DFT results

Y2In3Ga3 (Pmmm) by DFT-r2SCAN -> unit-cell volume 175.1 Å³, number of formula units Z 1, volume per atom 21.89 Å³
Na4SeSO8 (F222) by DFT-r2SCAN -> conventional cell volume (Z = 4) 736.7 Å³